Calculated properties

According to r2SCAN, BaPtCu2 (R3m) has a unit cell volume (hexagonal axes, 12 atoms) of 267.7 Å³ and a volume per atom of 22.31 Å³.